Computed values

[DFT (r2SCAN)] Zr₂AgH₃ in P3̄m1, No. 164: magnetic moment = 0.00 μB/atom
[r2SCAN+U] MnPd3O6 in Cmmm: bulk over shear modulus = 2.90, longitudinal sound speed = 6.43 km/s, transverse sound speed = 3.12 km/s, mean sound speed = 3.51 km/s, Debye temperature = 468 K, minimum lattice thermal conductivity = 1.4 W/(m K)